DFT results

- B2Fe2N3Sc3 (#139): DFT-r2SCAN net spin moment 0.3 Bohr magnetons per atom
- ClO2PbSb (#107): HSE06+D3 net spin moment 0.0 Bohr magnetons per atom
- NaAuUSe3 (Cmcm): r2SCAN+rVV10 net spin moment 0.0 Bohr magnetons per atom
- AgCo2F8Ni (#65): r2SCAN+U net spin moment 0.0 Bohr magnetons per atom
- ScFeC2 (Amm2), on the lattice of ErFeC2: SOGGA11 net spin moment 0.2 Bohr magnetons per atom
- FePt3 (#139): PBEsol+SOC net spin moment 0.9 Bohr magnetons per atom [experimental value: FePt3 (disordered fcc, Fm-3m): saturation moment per atom = 1 μB (disordered by cold working, low temperature)]
- Ag3Y5 (#123): DFT-r2SCAN net spin moment 0.0 Bohr magnetons per atom
- L12 Mn3Ir (Pm-3m): LAK (remark: in its own antiferromagnetic order) net spin moment 0.0 Bohr magnetons per atom
- Rh3NiGa2 (P4/mmm), (110) surface, 8.4 Å film: DFT-HSE06 net spin moment 0.3 Bohr magnetons per atom
- Fe2Hf3Zn (#123): DFT-r2SCAN net spin moment 0.0 Bohr magnetons per atom
- CuMgV2O7 (P2/c): DFT-r2SCAN net spin moment 0.0 Bohr magnetons per atom
- AsInMgTe (#31): r2SCAN+rVV10 net spin moment 0.0 Bohr magnetons per atom
- FeHf2Sb (#11): DFT-r2SCAN net spin moment 0.0 Bohr magnetons per atom
- HgBeSe2 (Pca21): r2SCAN+rVV10 net spin moment 0.0 Bohr magnetons per atom
- BeIr2Si (#4): DFT-r2SCAN net spin moment 0.0 Bohr magnetons per atom
- AuNi9Sn2 (#123): DFT-PBEsol net spin moment 0.2 Bohr magnetons per atom